Simulation summary

r²SCAN+rVV10 run on NaTlCuBr3 (P2_1/m) finished: unit cell volume = 335.6 Å³, number of atoms in the cell = 12
r²SCAN+rVV10 run on BaCu2SnSe4 (Ama2) finished: unit cell volume = 836.5 Å³, number of formula units Z = 4, volume per atom = 26.14 Å³
rSCAN run on Li5PS (P4/mmm) finished: unit cell volume = 99.66 Å³, number of atoms in the cell = 7
DFT (r2SCAN) run on CoPdSe3 (P-1) finished: unit cell volume = 191.8 Å³, number of formula units Z = 2
optB86b-vdW run on TiWMn (I4mm) finished: unit cell volume (Z = 2) = 83.83 Å³, volume per atom = 13.97 Å³
DFT (PBEsol) run on MgZn3O4 (P4/mmm) finished: unit cell volume = 76.99 Å³, number of atoms in the cell = 8, volume per atom = 9.624 Å³
WC run on Y3Rh2Ag (P4/mmm) finished: unit cell volume (Z = 1) = 123.9 Å³
PET-OMat-S (machine-learned potential) run on Cs2K2Mg4SbP3 (I4mm) finished: unit cell volume (24 atoms) = 722.4 Å³, volume per atom = 30.10 Å³
LAK run on BaCaSi (Pnma) finished: unit cell volume (Z = 4) = 399.8 Å³
r²SCAN+U run on Cs3FeI3Br2F (P1) finished: unit cell volume = 921.0 Å³, number of formula units Z = 2
WC run on NaLi2AgI4 (I-42m) finished: unit cell volume = 561.2 Å³, number of formula units Z = 2
DFT (r2SCAN) run on Ba5SrS2Se4 (C2/m) finished: unit cell volume (24 atoms) = 830.2 Å³